Within phonons alone in r2SCAN, at 300 K, Hf4Si3AsTe4 in Pmm2 is found to have an electronic mean free path ℓ at T = 300 K calculated with r²SCAN of 19.1 nm.
ZrNb3O in P4/nmm was studied in phonons alone in r2SCAN, at 300 K, where its electronic mean free path ℓ at T = 300 K calculated with r²SCAN equals 2.8 nm.